Simulation summary

## monoclinic Ca<sub>2</sub>CrWO<sub>6</sub> [C2/m]
r²SCAN results
unit cell volume: 226.4 Å³
number of atoms in the cell: 20
volume per atom: 11.32 Å³

## M-YbTaO<sub>4</sub>
r²SCAN results
unit cell volume (24 atoms): 285.6 Å³
volume per atom: 11.90 Å³

## tetragonal K<sub>2</sub>SbO<sub>3</sub>F [I4mm]
AM05 results
unit cell volume (14 atoms): 214.5 Å³

## trigonal Ba<sub>2</sub>NF [P-3m1]
r²SCAN results
unit cell volume: 89.04 Å³
number of formula units Z: 1

## rhombohedral SrZrN<sub>2</sub> [R-3m]
HSE06 results
unit cell volume (hexagonal axes, Z = 3): 173.5 Å³

## cubic TiO<sub>2</sub> [Fd-3m]
Buckingham (force field) results
unit cell volume (24 atoms): 611.9 Å³

## hexagonal ThAuIn [P6<sub>3</sub>mc]
r²SCAN results
unit cell volume: 482.0 Å³
number of formula units Z: 6
volume per atom: 26.78 Å³

## cubic WAu [Pm-3m]
LAK results
unit cell volume (Z = 1): 33.98 Å³

## SiOS [C2]
r2SCAN+rVV10 results
unit cell volume: 241.6 Å³
number of formula units Z: 4

## tetragonal Pd<sub>4</sub>Cd<sub>3</sub>Al [I4/mmm]
HSE06 results
unit cell volume: 262.9 Å³
number of formula units Z: 2
volume per atom: 16.43 Å³

## rhombohedral Sc<sub>2</sub>FeAlO<sub>6</sub> [R3]
PBEsol results
unit cell volume (hexagonal axes): 310.4 Å³
number of atoms in the cell: 30

## cubic TaNb<sub>3</sub> [Fm-3m]
PBE results
unit cell volume: 290.6 Å³
number of formula units Z: 4
volume per atom: 18.16 Å³